DFT results

At the r²SCAN level, Ti2NbCN2 (I4/mmm) shows a bulk modulus B of 298 GPa.